First-principles data

HSE06 gives In2SeI4 (I4/mmm, no. 139) a unit-cell volume (14 atoms) of 595.3 Å³.
r²SCAN gives Zr2O (P-3m1, no. 164) a conventional cell volume (3 atoms) of 48.30 Å³.
PBE+U predicts that Ni4Sr3BaF16 (Cm, no. 8) has a unit cell volume of 685.4 Å³ and a number of formula units Z of 2.
PET-OMat-S (machine-learned potential) predicts that Hg4STe3 (P3m1, no. 156) has a unit-cell volume of 275.3 Å³, a number of formula units Z of 1 and a volume per atom of 34.41 Å³.